First-principles data

Calculations on antiperovskite tetracobalt nitride with PBEsol yield a unit-cell volume of 49.43 Å³, a number of formula units Z of 1 and a volume per atom of 9.886 Å³. With LDA, we obtain for AuO2Y (space group P6_3/mmc) a unit-cell volume of 126.3 Å³, a number of atoms in the cell of 8 and a volume per atom of 15.78 Å³.